{"formula": "orthorhombic Ni3As2O8", "case": "(131) facet", "xc": "DFT-r2SCAN", "surface ionization energy [eV]": 6.94}
{"formula": "Pt2VAl", "sg": "P4/mmm", "xc": "DFT-r2SCAN", "largest spin moment within a sphere [μB]": 1.84}
{"formula": "PdCs2Se8", "sg": "#142", "xc": "r2SCAN+rVV10", "mean Bader basin volume (Cs) [Å³]": 39.1, "mean Bader basin volume (Pd) [Å³]": 24.4, "mean Bader basin volume (Se) [Å³]": 31.4}
{"formula": "In2Ba6OF", "sg": "#225", "xc": "r2SCAN+rVV10", "shear modulus [GPa]": 17.5, "Young's modulus [GPa]": 44.4, "Poisson ratio": 0.27, "density [g/cm³]": 5.44, "hydrostatic bulk modulus [GPa]": 32.2, "universal anisotropy index": 0.00}
{"formula": "SnBiCsTe3", "sg": "#11", "xc": "r2SCAN+rVV10", "electron mass (along b) [m_e]": 0.13, "electron mass (at 5° from the normal to the bc plane) [m_e]": 1.1, "electron mass (at 5° from c) [m_e]": 2.2}
{"formula": "AlMg22La6", "sg": "#225", "xc": "DFT-r2SCAN", "states at the Fermi level per eV per atom of its element (La 5d)": 2.02, "states at the Fermi level per eV per atom of its element (La 4f)": 0.13, "states at the Fermi level per eV per atom of its element (Al 3p)": 0.29}
{"formula": "Al2GaZnSiN5", "sg": "#4", "case": "(001) facet", "xc": "DFT-r2SCAN", "surface energy [J/m2]": 2.14}
{"formula": "Th3Sm5K21Sb16", "sg": "#146", "xc": "DFT-HSE06", "remark": "4f levels left out", "calculated least direct gap [eV]": 1.81, "calculated band gap with spin-orbit coupling [eV]": 1.66}
{"formula": "ordered Hg0.2Cd0.8Te", "sg": "#160", "xc": "r2SCAN shifted to the HSE06 gap + spin-orbit coupling", "refractive index at long wavelengths": 2.88, "electronic permittivity": 8.31, "refractive index at 589 nm": 3.14, "birefringence at long wavelengths": 0.055, "birefringence at 589 nm": 0.068, "onset of direct absorption at 1 per μm [eV]": 0.78}
{"formula": "cubic Rb2S(111)/cubic Ge(111), lattice match 3", "xc": "r2SCAN+rVV10", "work of separation [J/m²]": 0.323, "shortest distance across [Å]": 3.55, "interface dipole [eV]": -2.13}
{"formula": "ordered ZnS0.4Te0.6", "sg": "#160", "xc": "HSEsol", "calculated smallest direct gap [eV]": 1.165}
{"formula": "P6/mmm AlB2(0001) on R-3m Cs2O(0001)", "xc": "r2SCAN+rVV10", "shortest distance across [Å]": 3.33, "interface dipole [eV]": 3.88}